Formula; Symmetry; Method; Result
monoclinic BaCuIrO6; C2; DFT-r2SCAN; "field gradient Vzz (Ba) -8.51 ×10²¹ V/m²; field gradient's asymmetry (Ba) 0.42; quadrupole coupling size (Ba) 48.6 MHz; highest NQR line (Ba) 25.0 MHz; field gradient Vzz (Cu) -15.4 ×10²¹ V/m²; field gradient's asymmetry (Cu) 0.05"
C12H11Br2NO2; P-1; r2SCAN+rVV10; "field gradient Vzz (N) -8.95 ×10²¹ V/m²; field gradient's asymmetry (N) 0.14; quadrupole coupling size (N) 4.42 MHz; highest NQR line (N) 3.47 MHz"
trigonal Li2CdO2; P-3m1; DFT-r2SCAN; "field gradient Vzz (Li) 0.053 ×10²¹ V/m²; field gradient's asymmetry (Li) 0.00; quadrupole coupling size (Li) 0.051 MHz; highest NQR line (Li) 0.026 MHz; field gradient Vzz (Cd) -2.09 ×10²¹ V/m²; field gradient's asymmetry (Cd) 0.00"
triclinic MnFe3Cr2(PO4)6; P1; r2SCAN+U; "field gradient Vzz (Mn) -9.81 ×10²¹ V/m²; field gradient's asymmetry (Mn) 0.18; quadrupole coupling size (Mn) 78.3 MHz; highest NQR line (Mn) 23.3 MHz"